Simulation summary

HSE06 hybrid DFT gives C1b MnNiSb a ΔEf of -0.45 eV atom⁻¹. r²SCAN shifted to the HSE06 gap + spin-orbit coupling gives K₂Pb₂TeS₂ (C2/m, monoclinic) an energy at which direct absorption first reaches 10 per micrometre of 1.68 eV and an ideal solar cell efficiency for a 0.5 μm thick absorber with direct absorption only of 29.3 %. r2SCAN meta-GGA predicts that Mg₂PdSi₂ (C2/m, monoclinic) has a cell volume per atom of 17.1 Å³ per atom. r²SCAN+rVV10 gives PdPt3In2Te6 (P-3m1) a CIELAB lightness L* of 80, an a* value of 0.00, a color parameter b* of -2 and a colour coordinate C* (CIELAB) of 2. r2SCAN meta-GGA predicts that MgHg3Se4 (P-43m) has a net magnetic moment μ of 0.00 Bohr magnetons per atom. r²SCAN+rVV10 and r²SCAN gives AgInGeSe4 (I-4) a largest longitudinal component of the piezoelectric stress tensor in any direction of 0.18 C/m2, a maximum longitudinal piezoelectric strain constant of 3.5 pC/N, a maximum shear piezoelectric coefficient d of 7.3 pC/N, an abs(dh) of 0.0 pC/N, a longitudinal g_max of 36.8 mV m/N and a highest electromechanical coupling constant K² (thickness mode) of 0.5 %. r2SCAN meta-GGA predicts that YZr₃Ru₄ (R3̄m, rhombohedral) has a principal component of the electric field gradient at the yttrium site of 0.44 ×10²¹ V/m² and an Y-site field-gradient asymmetry parameter of 0.00. r2SCAN meta-GGA predicts that In substituting for Ag (site 4 of 5) in Ag5Al3 (R3m) (1 in 20) has a lattice parameter along the a axis of 2.929 Å, a length of lattice vector c of 54.44 Å, an average distance from the impurity site to the 12 nearest atoms of 2.927 Å and a relative variation of the volume per atom of 1.000 %. DFT (PBEsol) predicts that Bi2Os2O7 (Fd-3m) has a shear modulus of 93 GPa and a modulus of elasticity of 241 GPa. r2SCAN meta-GGA gives Ba₂CuAu (R3m, rhombohedral) (at the lattice parameters of Ba₂CuZn) a phonon resistivity ρph perpendicular to c at T = 300 K of 35.45 μΩ-cm, a phonon contribution to the c-axis resistivity at 300 K of 32.99 μΩ-cm, an electron-phonon coupling parameter of 0.176 and a 300 K electron mean free path of 10.73 nm. HSE06 hybrid DFT predicts that Ba₂InUO₆ (I4/m, tetragonal) has a calculated direct band gap of 3.93 eV. r²SCAN+rVV10 gives Ba₃AgIn (Cmcm, orthorhombic) a ΔEf of -0.31 eV atom⁻¹. r2SCAN meta-GGA gives ScHfCu₂Ge₂ (P3m1, trigonal) an avg. Im ε_inter for λ from 800 to 2500 nm of 18. r2SCAN meta-GGA predicts that antifluorite Li2Se (Fm-3m) has a Froehlich coupling parameter of the electron polaron of 1.22, a binding energy of the electron polaron of 60 meV, a conduction-band polaron mass of 0.47 m0, a Fröhlich coupling constant α for holes of 2.07, a hole polaron binding energy of 102 meV and a hole-polaron mass m_pol of 1.7 m0. r²SCAN with HSE06 band edges gives a vacant O site (Va(O)) in BaAl₂(P₂O₇)₂ (P1̄, triclinic) (2i site at (0.07, 0.68, 0.26)) a FWHM at 300 K of the luminescence from electron capture by a centre of charge +1 of 1.02 eV. r²SCAN with HSE06 band edges gives a N-for-O substitution (N(O)) in Y₃CuO₆ (P1̄, triclinic) (2i site at (0.15, 0.29, 0.39)) a luminescence band width at 300 K for capture of a hole by the defect with charge -1 of 0.47 eV. r²SCAN+rVV10 with HSE06 band edges predicts that a film of InGaAs₂ (001) [P4̄m2] [zincblende (100)] on Ga₂AsP (100) [P4̄m2] [zincblende (110)] has a valence-band edge of InGaAs₂ above that of Ga₂AsP of -0.0414 eV and a conduction-band edge of InGaAs₂ above that of Ga₂AsP of -1.24 eV. r²SCAN with HSE06 band edges predicts that a Ge-for-P substitution (Ge(P)) in AlSiP (P3m1, trigonal) (1c (2/3, 1/3, 0.42), at the chemical potentials most favorable to the defect) has a formation energy (charge +1, Fermi level at VBM) of 1.20 eV, a formation energy (charge 0, Fermi level at VBM) of 0.97 eV and a formation energy (charge -1, Fermi level at VBM) of 1.53 eV. r²SCAN+SOC predicts that Sc₂TiN₃ (P3̄m1, trigonal) has a ΔEf of -2.12 eV atom⁻¹. r2SCAN meta-GGA gives calciolangbeinite-C (K₂Ca₂(SO₄)₃) a number of electrons in occupied 3p states per K atom of 6.0, a normalized first moment of the occupied K 3p projected density of states about the VBM of -11.18 eV, a number of electrons in occupied 3p states per S atom of 1.2, a normalized first moment of the occupied S 3p projected density of states about the VBM of -5.89 eV, a number of electrons in occupied 2p states per O atom of 5.0 and a normalized first moment of the occupied O 2p projected density of states about the VBM of -2.56 eV. r2SCAN meta-GGA gives La₃PtAg (C2/m, monoclinic) a calculated energy gap of 0.00 eV. HSE06 hybrid DFT predicts that ordered Ta₀.₅Nb₀.₅N (Pmm2, orthorhombic) (remark: doubtful) has a hole effective mass (harmonic mean over directions) of 0.188 m0. r²SCAN+U predicts that Ca₂NiMnO₆ (P312, trigonal) has a principal component of the electric field gradient at the nickel site of 1.38 ×10²¹ V/m², a Ni-site field-gradient asymmetry parameter of 0.00, a magnitude of CQ(Ni) of 5.40 MHz, a position of the highest-frequency peak in the nickel NQR spectrum of 2.70 MHz, a principal component of the electric field gradient at the manganese site of -1.72 ×10²¹ V/m² and a Mn-site field-gradient asymmetry parameter of 0.00. r2SCAN meta-GGA predicts that Mo₅N₆ (P6₃22, hexagonal) has a crystallographic density Dx of 8.18 g/cc, a cohesive energy of 5.78 eV atom⁻¹ and a density of states at the Fermi level of 0.05 per eV per atom.